Crystal	Space group	Functional	Density [g/cm³]	E_hull (compound itself excluded from the hull) [meV atom⁻¹]	Cohesive energy [eV/atom]
monoclinic CuInSeS	No. 9	r2SCAN	5.26	2	3.54